Calculated properties

AgPtMg2Ba (space group I4mm, no. 107); DFT-r2SCAN; interband ε2 (0.5 eV): 45; interband ε2 (0.75 eV): 48; interband ε2 (1 eV): 53; interband ε2 (1.25 eV): 30; interband ε2 (1.5 eV): 17; interband ε2 (2 eV): 8.8
AlRh5Mg2Si2 (space group P4/mbm, no. 127); DFT-r2SCAN; interband ε2 (3 eV): 10; interband ε2 (5 eV): 7.0
Ag4Mg5 (space group P6_3/mcm, no. 193); DFT-r2SCAN; interband ε2 (0.5 eV): 129; interband ε2 (0.75 eV): 69; interband ε2 (1 eV): 55; interband ε2 (1.25 eV): 41; interband ε2 (1.5 eV): 29; interband ε2 (2 eV): 14
PbYb2 (space group P6_3/mmc, no. 194); DFT-r2SCAN; interband ε2 (0.5 eV): 39; interband ε2 (0.75 eV): 30; interband ε2 (1 eV): 25; interband ε2 (1.25 eV): 20; interband ε2 (1.5 eV): 17; interband ε2 (2 eV): 22